crystal & symmetry & case & functional & result \\
\hline
GeNb$_{2}$O$_{6}$ & Cc & CB electrons & r2SCAN + SOC & S at carrier concentration 1e+18 cm⁻³ and T = 300 K -711 uV/K; S at carrier concentration 1e+19 cm⁻³ and T = 300 K -513 uV/K; S at carrier concentration 1e+20 cm⁻³ and T = 300 K -317 uV/K; S at carrier concentration 1e+21 cm⁻³ and T = 300 K -130 uV/K \\
Sr$_{3}$Au$_{4}$Ge$_{4}$ & Immm & - & r2SCAN meta-GGA & Sr 4d PDOS at E$_{F}$ (states/eV/Sr atom) 0.45; Au 5d PDOS at E$_{F}$ (states/eV/Au atom) 0.13; Ge 4s PDOS at E$_{F}$ (states/eV/Ge atom) 0.031; Ge 4p PDOS at E$_{F}$ (states/eV/Ge atom) 0.57 \\